Simulation summary

crystal  symmetry  functional  states at the Fermi level [per eV per atom]
Hf7Pt3  P63mc  r²SCAN  0.90
Y2Cu2Al  P4/mbm, #127  r²SCAN  0.74
Sc5TiPd6  Immm  r²SCAN  0.76
Ti4RhN2  Cmcm  r²SCAN  0.41
Ag5Au6Zn  Cmmm, #65  r²SCAN  0.28
HfTa2B6  P6/mmm, #191  r²SCAN  0.24
Sr3Rh2Sn7  Cmmm  r²SCAN  0.51
HfP2  I4/mcm, #140  r²SCAN  0.13
BaTi12S16  Cm, #8  r²SCAN  0.46
Ti3Nb3Sn2  R32, #155  r²SCAN  1.26
SrInGa  Imm2  r²SCAN  0.21
Li4Gd3Si4  Immm, #71  r²SCAN  0.20
Y2Pd3AlGe4  P-4m2, #115  r²SCAN  0.21
BaPt4Sn2  I4/mcm, #140  r²SCAN  0.43
Ti4Ir2Pt3  C2/m  r²SCAN  0.62
Ni21Sn2B6  Fm-3m, #225  r²SCAN  0.55
Ba2Mg5Ag4  Fmmm, #69  r²SCAN  0.43
HfTe3  P21/m, #11  r2SCAN+rVV10  0.30
CaGa  Pnma, #62  r²SCAN  0.59
Y2AgZn3Ga4  P-4m2  r²SCAN  0.32
Y3Zn3Al2  Cmcm  r²SCAN  0.63
La2RhCu3  Pmm2, #25  r²SCAN  0.64
Mn2CrSe4  P1, #1  r²SCAN  0.10
Sc3HfZr2  Pmmn, #59  r²SCAN  1.24